DFT results

Ga3Al3P4Sb2 [P3m1]; r2SCAN; conventional cell volume: 278.0 Å³; number of formula units Z: 1
NbBr2F2 [Immm]; r2SCAN+rVV10; conventional cell volume: 425.2 Å³; number of formula units Z: 4
KCd2F5 [Immm]; PBEsol; conventional cell volume (Z = 2): 233.2 Å³; volume per atom: 14.58 Å³
FeSn23Ge8Te32 [Cm]; r2SCAN+rVV10; conventional cell volume: 3942 Å³; number of atoms in the cell: 128